First-principles data

PET-MAD-S 1.6+D3(BJ) (machine-learned potential) gives Ba4Cd4P4Br3Cl (space group R3m) an elastic stiffness constant C44 of 1.99 GPa, a maximum zone-centre vibrational frequency of the computational cell of 286.1 cm^-1, an enthalpy of mixing ΔH_mix from the R3m end members BaCdPCl and BaCdPBr of 1.065 meV per atom and a Poisson's ratio (Voigt–Reuss–Hill average) of 0.381.